First-principles data

ordered Ta0.5Nb0.5Si2 (P6_422), Cu at infinite dilution; r2SCAN meta-GGA; enthalpy of solution of Cu: 0.75 eV; heat of solution of copper at its solubility limit: 0.96 eV; relaxation volume of the Cu solute: 1.1 Å³; enthalpy of solution at saturation relative to that from the pure element: 0.21 eV